Computed values

| compound | space group | functional | remark | result |
|---|---|---|---|---|
| NaBe2P2 | No. 164 | r2SCAN meta-GGA | - | cell volume V (5 atoms) 78.25 Å³ |
| In3Se2 | No. 166 | r2SCAN+rVV10 | - | cell volume V (hexagonal axes) 395.2 Å³; number of atoms in the cell 15; volume per atom 26.35 Å³ |
| ThSe2 | Pnma | r2SCAN+rVV10 | - | cell volume V 305.4 Å³; number of formula units Z 4 |
| Hf2PtNiSn2 | No. 160 | GGA-PBE | - | cell volume V (hexagonal axes) 369.8 Å³; number of formula units Z 3; volume per atom 20.55 Å³ |
| Li7NbO6 | No. 1 | HSE06 hybrid DFT | - | cell volume V (14 atoms) 124.3 Å³ |
| Al3PAs2 | P3m1 | SevenNet-l3i5 (machine-learned potential) | - | cell volume V 134.9 Å³; number of atoms in the cell 6; volume per atom 22.48 Å³ |
| KPt2P2 | No. 139 | HSE06 hybrid DFT | - | cell volume V 223.3 Å³; number of atoms in the cell 10; volume per atom 22.33 Å³ |
| Ta2SiGe | No. 47 | GGA-PBEsol | - | cell volume V 63.68 Å³; number of formula units Z 1 |
| TaPd12In3 | P4/mmm | r2SCAN meta-GGA | - | cell volume V (Z = 1) 252.6 Å³ |
| CoCu2SiSe4 | No. 121 | HSE06 hybrid DFT | not the ground state | cell volume V (Z = 2) 341.2 Å³; volume per atom 21.32 Å³ |
| BeMgCd2Te4 | No. 111 | AM05 | - | cell volume V (Z = 1) 247.3 Å³ |
| elpasolite Cs2LiYBr6 | - | PBE0 | - | cell volume V 1375 Å³; number of formula units Z 4 |
| Ga2SiTe | I-42d | r2SCAN+rVV10 | - | cell volume V 407.8 Å³; number of formula units Z 4 |
| GdY7Si8O28 | No. 3 | r2SCAN meta-GGA | - | cell volume V (Z = 1) 576.0 Å³ |
| RhPt2Zn4 | I4/mmm | OFR2 | - | cell volume V 211.5 Å³; number of formula units Z 2; volume per atom 15.11 Å³ |
| Sc2B2O | P63/mmc | r2SCAN meta-GGA | - | cell volume V (10 atoms) 104.0 Å³ |
| WMoS2Se2 | No. 8 | DFT-LDA | - | cell volume V 443.9 Å³; number of formula units Z 4; volume per atom 18.49 Å³ |
| PbHf3O8 | No. 115 | HSE06 hybrid DFT | - | cell volume V 173.6 Å³; number of formula units Z 1 |
| elpasolite-type Cs2AgInF6 | - | GGA-PBE | - | cell volume V (Z = 4) 785.0 Å³ |
| LaLuS3 | No. 63 | r2SCAN meta-GGA | - | cell volume V (20 atoms) 472.8 Å³ |
| NiGa | No. 63 | MACE-MPA-0 (machine-learned potential) | - | cell volume V 102.6 Å³; number of formula units Z 4 |
| TiSiN2O | No. 8 | GGA-PBE | - | cell volume V (Z = 4) 266.5 Å³ |
| NaH3Se2O6 | P21/c | r2SCAN+rVV10 | - | cell volume V 274.1 Å³; number of atoms in the cell 24 |
| VMo2CrN4 | No. 187 | MACE-MPA-0 (machine-learned potential) | - | cell volume V 74.38 Å³; number of formula units Z 1 |